Calculated properties

1. Zn2GeO4 [R-3]: BEEF-vdW enthalpy of formation -1.57 eV atom⁻¹